DFT results

crystal & symmetry & theory & cell volume V (16 atoms) [Å³] & volume per atom [Å³] \\
\hline
HgMgSe$_{2}$ & I$\bar{4}$2d, No. 122 & r2SCAN+rVV10 & 438.7 & 27.42 \\